Computed values

Sc2HfInC in P4/mmm; r²SCAN; unit-cell volume: 92.30 Å³; number of atoms in the cell: 5
Ca3BiP in R-3c; r²SCAN+rVV10; unit-cell volume (hexagonal axes): 930.9 Å³; number of atoms in the cell: 30
In2PSb in P3m1; PBEsol; unit-cell volume: 119.3 Å³; number of formula units Z: 1
TlCuS (thallium copper sulfide) in No. 129; r²SCAN; unit-cell volume: 127.9 Å³; number of atoms in the cell: 6
Y2HfC3 (yttrium hafnium carbide) in No. 139; PBEsol; unit-cell volume (12 atoms): 173.9 Å³
Ba3Tb2O5I2 in No. 136; r²SCAN+rVV10; unit-cell volume (Z = 4): 1099 Å³
Hg4Te3Se in P-43m; LDA; unit-cell volume (8 atoms): 255.1 Å³
CaMgScF7 (calcium magnesium scandium fluoride) in No. 74; r²SCAN; unit-cell volume: 564.8 Å³; number of formula units Z: 4
La4Zn3 in R-3; HISS; unit-cell volume (hexagonal axes): 1190 Å³; number of atoms in the cell: 42
Cd4Hg2STe5 in No. 156; PET-OMat-S+D3(BJ) (machine-learned potential); unit-cell volume: 399.2 Å³; number of atoms in the cell: 12
CdTe (cadmium telluride) in No. 181; vdW-DF2; unit-cell volume: 213.7 Å³; number of atoms in the cell: 6
Rb-In compound RbIn2 in No. 74; r²SCAN+D3(BJ)-ATM; unit-cell volume (Z = 4): 398.2 Å³; volume per atom: 33.19 Å³
Ba3CaGeN4 in No. 190; r²SCAN; unit-cell volume (18 atoms): 427.3 Å³
InGaAl2SiO8 in No. 8; SevenNet-0 (machine-learned potential); unit-cell volume (Z = 2): 279.9 Å³
CaMg2Ge2 (calcium magnesium germanide) in No. 139; PET-OMat-S (machine-learned potential); unit-cell volume (Z = 2): 226.3 Å³
HfRh5In4 in P4/mmm; r²SCAN; unit-cell volume (Z = 1): 166.3 Å³
PdAg2Cu3Sn6 in P3m1; PBEsol; unit-cell volume (Z = 1): 238.5 Å³
Fr4CaP2 (francium calcium phosphide) in No. 166; HSE06; unit-cell volume (hexagonal axes, Z = 3): 1121 Å³
Zn3SnSeTe3 in No. 123; OFR2; unit-cell volume (Z = 1): 192.4 Å³
Lu-Sc-Zn-In compound LuScZnIn in No. 139; PBEsol; unit-cell volume (16 atoms): 333.8 Å³; volume per atom: 20.86 Å³
ScAl3O6 (scandium aluminum oxide) in No. 146; LDA; unit-cell volume (hexagonal axes, 30 atoms): 269.6 Å³
MnTa2W2Cr in C2/m; PET-OMat-S (machine-learned potential); unit-cell volume (Z = 2): 186.5 Å³
ZrTi6PtSi8 (zirconium titanium platinum silicide) in No. 6; PET-OMat-S (machine-learned potential); unit-cell volume: 245.5 Å³; number of formula units Z: 1; volume per atom: 15.34 Å³
In2GaPSb2 in No. 44; MACE-MPA-0 (machine-learned potential); unit-cell volume (12 atoms): 365.3 Å³
Ca3Ag7Zn2 in R-3m; r²SCAN; unit-cell volume (hexagonal axes, 36 atoms): 742.9 Å³; volume per atom: 20.64 Å³
SrAu2Al2 in P4/nmm; r²SCAN; unit-cell volume: 212.2 Å³; number of formula units Z: 2
BN in No. 187; GFN1-xTB (tight binding); unit-cell volume: 37.04 Å³; number of atoms in the cell: 4
Ca3SbBO3 in P63/mmc; r²SCAN; unit-cell volume (16 atoms): 291.5 Å³
Ni-Cu-Zn compound Ni4Cu3Zn in No. 139; PET-OMat-S (machine-learned potential); unit-cell volume: 182.7 Å³; number of formula units Z: 2
Tl2Te5 (thallium telluride) in No. 87; RPBE; unit-cell volume: 611.1 Å³; number of formula units Z: 2; volume per atom: 43.65 Å³
Zr2Cu2GeSiSb2 in No. 115; r²SCAN; unit-cell volume: 148.4 Å³; number of formula units Z: 1
LuBiO4 (lutetium bismuth oxide) in No. 15; PBE; unit-cell volume: 316.1 Å³; number of formula units Z: 4